Simulation summary

crystal; space group; functional; remark; total spin moment per formula unit [μB]
tetragonal CrV2ZnN; No. 123; AM05; doubtful; 0.24
cubic GdIr3C; No. 221; PBEsol; another spin order may be lower; 6.98
orthorhombic Tm7IrS5; No. 36; r2SCAN; 4f moments left out; 0.00
Rb2FeF4; I4/mmm; r2SCAN; -; 0.00
Fe17O24; Cm; r²SCAN+U; -; 32.00
rhombohedral CrWF6; No. 146; r²SCAN+U; the magnetic order is undecided; 6.0
ZnCrF6; R-3; PBEsol; -; 2.0
cubic NiCu; No. 221; SCAN; -; 0.26
NiAs-type chromium monotelluride; -; HSE06; -; 3.97
orthorhombic Lu3SbO7; No. 63; r2SCAN; -; 0.00
orthorhombic Ca2MnAlO5; No. 46; r2SCAN; -; 4.00
triclinic CuBe8Al7Si8N24; No. 1; r2SCAN; -; 0.00
trigonal BaGa2H2; No. 164; r2SCAN; -; 0.00
trigonal Ba2NiF6; No. 164; r2SCAN; other calculations of this phase find no net moment; 2.00
NbMoHfTiO8; P2; LDA; another spin order may be lower; 2.62
orthorhombic Nb3GaN; No. 63; r2SCAN; -; 0.00